Calculations on monolayer HfSe2 on Ir(111) with r2SCAN+rVV10 (remark: the sheet didn't stay whole) yield a unrelaxed work of separation of 1.849 J/m², a spacing of 2.431 Å, a work function of the contact of 5.593 eV and a change of vacuum level on adding the sheet of -0.694 eV. Calculations on monolayer InSe on Pt(100) with r2SCAN+rVV10 yield a unrelaxed work of separation of 1.298 J/m², a spacing of 2.147 Å, a work function of the contact of 5.808 eV and a change of vacuum level on adding the sheet of -1.067 eV. Calculations on monolayer MoSSe (S side down) on ZrSiSe with r2SCAN+rVV10 yield a unrelaxed work of separation of 0.297 J/m², a spacing of 3.34 Å, a work function of the contact of 4.92 eV and a change of vacuum level on adding the sheet of -0.601 eV. With r2SCAN+rVV10, we obtain for monolayer GaSe on ZrC(100) a unrelaxed work of separation of 0.515 J/m², a spacing of 3.061 Å, a work function of the contact of 3.991 eV and a change of vacuum level on adding the sheet of -0.149 eV. With r2SCAN+rVV10, we obtain for 1L ZrS$_2$ on a TiN(100) electrode a unrelaxed work of separation of 1.05 J/m², a spacing of 2.74 Å, a work function of the contact of 2.92 eV and a change of vacuum level on adding the sheet of 2.32 eV. Calculations on 1L WSe$_2$ on an AuAl$_2$(111) electrode with r2SCAN+rVV10 yield a unrelaxed work of separation of 0.501 J/m², a spacing of 2.76 Å, a work function of the contact of 4.41 eV and a change of vacuum level on adding the sheet of -0.171 eV. With r2SCAN+rVV10, we obtain for 1L SnSe on a Pt$_3$Sn(111) electrode (remark: the sheet didn't stay whole) a unrelaxed work of separation of 1.908 J/m², a spacing of 2.429 Å, a work function of the contact of 5.269 eV and a change of vacuum level on adding the sheet of -0.899 eV. With r2SCAN+rVV10, we obtain for monolayer MoTe2 on ZrC(100) a unrelaxed work of separation of 0.515 J/m², a spacing of 3.312 Å, a work function of the contact of 4.007 eV and a change of vacuum level on adding the sheet of 0.041 eV. Calculations on 1L GaS on a NiSi$_2$(111) electrode with r2SCAN+rVV10 yield a unrelaxed work of separation of 0.288 J/m², a spacing of 3.27 Å, a work function of the contact of 4.53 eV and a change of vacuum level on adding the sheet of -0.0813 eV. With r2SCAN+rVV10, we obtain for 1L GeS on a NiAl(110) electrode (remark: the sheet didn't stay whole) a unrelaxed work of separation of 1.141 J/m², a spacing of 2.437 Å, a work function of the contact of 4.890 eV and a change of vacuum level on adding the sheet of -0.281 eV. Calculations on 1L InSe on a Pd(111) electrode with r2SCAN+rVV10 yield a unrelaxed work of separation of 1.209 J/m², a spacing of 2.254 Å, a work function of the contact of 5.330 eV and a change of vacuum level on adding the sheet of -0.557 eV. Calculations on 1L HfS$_2$ on an IrO$_2$(110) electrode with r2SCAN+rVV10 yield a unrelaxed work of separation of 0.381 J/m², a spacing of 2.31 Å, a work function of the contact of 6.01 eV and a change of vacuum level on adding the sheet of -0.166 eV.